First-principles data

Compound; Space group; Case; Functional; Remark; Result
Ni16Pt16Ge6Si24BAs; P1; -; r²SCAN; -; formation energy -0.51 eV per atom
monoclinic K3Tl2Br5; #12; -; r²SCAN+rVV10; -; conduction-band effective mass 0.85 m_e
tetragonal Cu2FeSiSe4; #121; -; r²SCAN; -; formation energy -0.38 eV per atom
rhombohedral V3W2; #166; -; RPA@r²SCAN; -; formation energy -0.04 eV per atom
monoclinic SrZrTi2O7; #5; -; r²SCAN; -; atomic volume 14.7 Å^3/atom
orthorhombic Sr2GeO4; #70; Sr self-interstitial (Sr_i); HSE06; further charges may be stable; "ε(2+/+) − E_v 4.60 eV; E_c − ε(2+/+) 0.63 eV"
hexagonal NiZn2Ga; #194; -; PET-OMat-S (machine-learned potential); -; "C44 41.21 GPa; ν (Hill average) 0.290; polycrystalline longitudinal elastic wave velocity v_l 4.775 km/s; aggregate shear-wave velocity V_S 2.595 km/s; Debye temperature (elastic) 355.4 K"
monoclinic Ba3Sn2P4; #14; -; r²SCAN+rVV10; -; elastic stiffness constant C46 9.2 GPa